compound  symmetry  theory  total spin moment per formula unit [μB]
MnAu2Ga intermetallic  Pmmm  HISS  0.00